First-principles data

DFT-r2SCAN run on Os₂GdPrP₂O₂ in P4mm finished: Gd spin moment magnitude (with SOC, without Pr 4f moments) = 6.83 Bohr magnetons